| formula | space group | method | result |
|---|---|---|---|
| BaCaTi2O6 | P4/mmm | r²SCAN | cell volume 121.3 Å³; number of atoms in the cell 10 |
| intermetallic NbNi<sub>2</sub> | P6/mmm | r²SCAN | cell volume (3 atoms) 38.51 Å³ |